First-principles data

With r²SCAN, we obtain for Na<sub>2</sub>S<sub>2</sub>O<sub>7</sub> [P-1, no. 2] (evaluated at temperature T = 300 K) a lattice contribution to the thermal conductivity parallel to a of 1.1 W/mK, a lattice thermal conductivity κ<sub>l</sub> in the b direction of 0.94 W/mK and a lattice thermal conductivity along [001] of 1.0 W/mK. Calculations on Na3Sr2TaO6 [C2/m] (at 600 K) with r²SCAN yield a lattice contribution to the thermal conductivity parallel to a of 2.8 W/mK, a lattice thermal conductivity κ<sub>l</sub> in the b direction of 2.4 W/mK and a lattice thermal conductivity along [001] of 2.0 W/mK. With r²SCAN, we obtain for CrTiVSe<sub>4</sub> [Cm, no. 8] (evaluated at temperature T = 300 K) a phonon thermal conductivity (κ<sub>ph</sub>) of 6.0 W/mK, a lattice thermal conductivity κ<sub>pure</sub> of isotopically pure material of 6.2 W/mK, a polycrystalline lattice thermal conductivity (100 nm grain size) of 4.1 W/mK, a lattice thermal diffusivity (D<sub>lat</sub>) of 3.1 mm²/s, a C<sub>V</sub> of 1.95 MJ/(m³ K) and a heat-capacity-weighted anharmonic linewidth-to-frequency ratio in percent of 0.90. Calculations on CaIn<sub>2</sub>As<sub>2</sub> [R-3m, no. 166] (evaluated at temperature T = 600 K) with r2SCAN+rVV10 yield a phonon thermal conductivity (κ<sub>ph</sub>) of 2.7 W/mK, a lattice thermal conductivity κ<sub>pure</sub> of isotopically pure material of 2.7 W/mK, a polycrystalline lattice thermal conductivity (100 nm grain size) of 2.0 W/mK, a lattice thermal diffusivity (D<sub>lat</sub>) of 1.7 mm²/s, a C<sub>V</sub> of 1.55 MJ/(m³ K) and a heat-capacity-weighted anharmonic linewidth-to-frequency ratio in percent of 3.1. In the lab, Ce2S3 (cubic, I-43d) shows a thermal conductivity of 3.88 W/(m K). In the lab, Ce2S3 (γ, Th3P4-defect structure, I-43d) shows a thermal conductivity of 3.52 W/(m K). Calculations on alpha-Ce2S3 [Pnma] (at 300 K) with r²SCAN yield a lattice contribution to the thermal conductivity parallel to a of 2.0 W/mK, a lattice thermal conductivity κ<sub>l</sub> in the b direction of 3.4 W/mK and a lattice thermal conductivity along [001] of 1.8 W/mK. Calculations on RbSm<sub>2</sub>CuS<sub>4</sub> [Cmcm, no. 63] (evaluated at temperature T = 600 K) with r²SCAN yield a lattice contribution to the thermal conductivity parallel to a of 1.8 W/mK, a lattice thermal conductivity κ<sub>l</sub> in the b direction of 1.0 W/mK and a lattice thermal conductivity along [001] of 1.1 W/mK. With r2SCAN+U, we obtain for CoMn(PO4)2 [P21/m] (at 600 K) a phonon thermal conductivity (κ<sub>ph</sub>) of 3.1 W/mK, a lattice thermal conductivity κ<sub>pure</sub> of isotopically pure material of 3.1 W/mK, a polycrystalline lattice thermal conductivity (100 nm grain size) of 2.6 W/mK, a lattice thermal diffusivity (D<sub>lat</sub>) of 0.96 mm²/s, a C<sub>V</sub> of 3.22 MJ/(m³ K) and a heat-capacity-weighted anharmonic linewidth-to-frequency ratio in percent of 3.9. Calculations on Cu<sub>2</sub>HgGeTe<sub>3</sub>S [Cm, no. 8] (evaluated at temperature T = 300 K) with r2SCAN+rVV10 yield a lattice contribution to the thermal conductivity parallel to a of 1.9 W/mK, a lattice thermal conductivity κ<sub>l</sub> in the b direction of 1.7 W/mK and a lattice thermal conductivity along [001] of 1.6 W/mK.